Simulation summary

Crystal & Symmetry & Theory & Remark & Result \\
\hline
tetragonal Ga$_{5}$Sr$_{2}$Zn$_{3}$ & P$\bar{4}$m2 & DFT (r2SCAN) & - & Young's modulus 76.8 GPa; Poisson ratio 0.28; density 5.87 g/cm³; hydrostatic bulk modulus 58.2 GPa \\
rhombohedral Al$_{4}$As$_{4}$CaCd$_{7}$S$_{8}$ & R3m & r2SCAN+rVV10 & - & Young's modulus 48 GPa \\
amorphous Si72N28 at 2.661 g/cm³ & - & r2SCAN+rVV10 & a learned potential made the glass & Young's modulus 157.582 GPa; mean coordination 3.723; mean bond length 2.078 Å; formation energy -0.320 eV/atom; pressure 1.634 GPa \\
melt-quenched amorphous carbon-hydrogen (59 at.% C and 41 at.% H, 2.215 g/cc) & - & r2SCAN+rVV10 & a learned potential made the glass & Young's modulus 266 GPa; mean coordination 3.58; mean bond length 1.493 Å; formation energy 0.205 eV/atom; pressure 17 GPa \\
melt-quenched amorphous silicon-carbon-hydrogen (41 at.% Si, 26 at.% C and 33 at.% H, 2.101 g/cc) & - & r2SCAN+rVV10 & a learned potential made the glass & Young's modulus 100.314 GPa; mean bond length 1.958 Å; formation energy 0.099 eV/atom; pressure -0.535 GPa \\